Computed values

BaIr2P2 in I4/mmm was studied in PBEsol with spin–orbit coupling, where its SC gap equals 0.32 meV, its relative spread of SC gap values equals 41 %, its superconducting London penetration depth equals 61 nm, its coherence length ξ equals 200 nm, its γ (with electron-phonon mass enhancement) equals 9.8 mJ/(K² mol of formula units) and its spin-summed density of states at the Fermi energy equals 0.53 per eV per atom.
Within r2SCAN, SrPtIn6 in P4/mmm is found to have a SC gap of 0.017 meV, a superconducting London penetration depth of 46 nm, a coherence length ξ of 8100 nm, a γ (with electron-phonon mass enhancement) of 7.7 mJ/(K² mol of formula units), a spin-summed density of states at the Fermi energy of 0.30 per eV per atom and a ħΩ_p of 5.1 eV.
A15 Nb3Ir was studied in r2SCAN, where its SC gap equals 0.18 meV, its relative spread of SC gap values equals 48 %, its superconducting London penetration depth equals 58 nm, its coherence length ξ equals 350 nm, its γ (with electron-phonon mass enhancement) equals 7.5 mJ/(K² mol of formula units) and its spin-summed density of states at the Fermi energy equals 0.54 per eV per atom.
ZrRhSi in Pnma was studied in r2SCAN, where its SC gap equals 0.42 meV, its relative spread of SC gap values equals 39 %, its superconducting London penetration depth equals 81 nm, its coherence length ξ equals 100 nm, its γ (with electron-phonon mass enhancement) equals 6.5 mJ/(K² mol of formula units) and its spin-summed density of states at the Fermi energy equals 0.58 per eV per atom.
Hf2NbC3 in P-3m1 was studied in PBEsol with spin–orbit coupling, where its SC gap equals 0.25 meV, its relative spread of SC gap values equals 33 %, its superconducting London penetration depth equals 51 nm, its coherence length ξ equals 350 nm, its γ (with electron-phonon mass enhancement) equals 5.6 mJ/(K² mol of formula units) and its spin-summed density of states at the Fermi energy equals 0.27 per eV per atom.
Within r2SCAN, ZrRhGe in Pnma is found to have a SC gap of 0.46 meV, a relative spread of SC gap values of 39 %, a superconducting London penetration depth of 82 nm, a coherence length ξ of 90 nm, a γ (with electron-phonon mass enhancement) of 6.9 mJ/(K² mol of formula units) and a spin-summed density of states at the Fermi energy of 0.60 per eV per atom.